Computed values

Task: estimate the r²SCAN+rVV10 result for the 151Eu Mössbauer effect in EuCl2·2H2O (space group C2/c).
Answer: isomer shift against EuF3 (Eu) -14.6 mm/s, quadrupole coupling (Eu) 11.42 mm/s, field gradient Vzz (Eu) 9.09 ×10²¹ V/m² and field gradient's asymmetry (Eu) 0.26

Task: estimate the r2SCAN result for the 151Eu Mössbauer effect in EuCu2Ge2 (space group I4/mmm).
Answer: isomer shift against EuF3 (Eu) -8.6 mm/s, quadrupole coupling (Eu) 3.19 mm/s, field gradient Vzz (Eu) 2.54 ×10²¹ V/m² and field gradient's asymmetry (Eu) 0.22